DFT results

formula & space group & theory & result \\
\hline
MgCuPBr & P4/mmm & DFT (PBE) & unit cell volume 75.48 Å³; number of atoms in the cell 4 \\
Co3Pd2Ni3 & Pmmm & r2SCAN meta-GGA & unit cell volume (Z = 1) 95.50 Å³; volume per atom 11.94 Å³ \\
Y$_3$AlO$_6$ & R$\bar{3}$ & r²SCANh & unit cell volume (hexagonal axes, Z = 6) 778.2 Å³ \\
Ti2TaVSi8 & C222 & rev-vdW-DF2 & unit cell volume (Z = 2) 332.8 Å³; volume per atom 13.87 Å³ \\
RuPt & P4/nmm & DFT (PBEsol) & unit cell volume 56.65 Å³; number of atoms in the cell 4 \\
SrPbSSe & R3m & DFT-LDA & unit cell volume (hexagonal axes, 12 atoms) 323.2 Å³ \\
Tb$_2$O$_2$Te (terbium oxytelluride) & I4/mmm & r2SCAN meta-GGA & unit cell volume 193.8 Å³; number of formula units Z 2; volume per atom 19.38 Å³ \\
KSnF$_5$ & P4/mmm & r2SCAN meta-GGA & unit cell volume 127.3 Å³; number of atoms in the cell 7 \\
NbW & Amm2 & DFT (PBEsol) & unit cell volume (Z = 8) 262.9 Å³ \\
LiAlSnSe$_4$ & I$\bar{4}$ & HSEsol & unit cell volume (Z = 2) 362.0 Å³ \\
RbNaFeBr$_4$ & P2$_1$ & r²SCAN+U+rVV10 & unit cell volume 438.9 Å³; number of atoms in the cell 14 \\
BiMnVO$_5$ & P$\bar{1}$ & r²SCAN+U & unit cell volume (Z = 2) 226.1 Å³; volume per atom 14.13 Å³ \\
CsSrH$_2$F & P4/mmm & DFT (PBEsol) & unit cell volume 108.8 Å³; number of formula units Z 1 \\
Cu$_2$SnS$_2$Se & Cmc2$_1$ & PBEsol+U & unit cell volume (24 atoms) 493.4 Å³; volume per atom 20.56 Å³ \\
LaReC$_2$ & Pnma & r2SCAN meta-GGA & unit cell volume (16 atoms) 240.0 Å³ \\
B2 ScMg & Pm$\bar{3}$m & r2SCAN meta-GGA & unit cell volume 46.58 Å³; number of atoms in the cell 2 \\
NbWSi$_2$C$_4$ & P3m1 & BLYP & unit cell volume 100.3 Å³; number of atoms in the cell 8 \\
Ti$_3$Ta$_5$C$_4$ & P3m1 & r2SCAN meta-GGA & unit cell volume (Z = 1) 160.7 Å³ \\
ordered Sc$_{0.25}$Al$_{0.75}$N & Amm2 & r2SCAN meta-GGA & unit cell volume 182.6 Å³; number of atoms in the cell 16 \\
HgGa4As4S & R3m & r2SCAN meta-GGA & unit cell volume (hexagonal axes) 698.7 Å³; number of atoms in the cell 30 \\
BaPdInSi$_2$ & I4mm & r2SCAN meta-GGA & unit cell volume 225.2 Å³; number of atoms in the cell 10; volume per atom 22.52 Å³ \\
Ba$_2$Zr$_2$N$_5$ & P4/mmm & r²SCAN+rVV10 & unit cell volume 157.5 Å³; number of formula units Z 1 \\
CS$_2$ (carbon disulfide) & Pbcn & rev-vdW-DF2 & unit cell volume 308.5 Å³; number of formula units Z 4 \\
C$_8$H$_{14}$ClNO & P2$_1$ & r²SCAN+rVV10 & unit cell volume (50 atoms) 447.5 Å³; volume per atom 8.950 Å³ \\
Bi$_2$SeO$_6$ & Ccce & r2SCAN meta-GGA & unit cell volume 500.9 Å³; number of formula units Z 4 \\
CdHg2ZnTe4 & I-4 & r2SCAN meta-GGA & unit cell volume 537.0 Å³; number of formula units Z 2; volume per atom 33.56 Å³ \\
WZnAl$_2$ & I$\bar{4}$m2 & BEEF-vdW & unit cell volume 119.2 Å³; number of atoms in the cell 8 \\
Au3In & Pmmn & MACE-MPA-0 (machine-learned potential) & unit cell volume (8 atoms) 152.0 Å³; volume per atom 19.00 Å³ \\
InSbO$_3$ & R3m & DFT-LDA & unit cell volume (hexagonal axes, 15 atoms) 229.8 Å³ \\
Ca$_3$Ru$_2$Ge$_7$ & Cmmm & r2SCAN meta-GGA & unit cell volume 479.0 Å³; number of atoms in the cell 24 \\
Cs$_2$RbNbOF$_5$ & I4mm & DFT (PBEsol) & unit cell volume 409.9 Å³; number of atoms in the cell 20 \\
PdS (palladium sulfide) & P4$_2$/mmc & PET-MAD-S 1.6 (machine-learned potential) & unit cell volume (Z = 2) 75.13 Å³ \\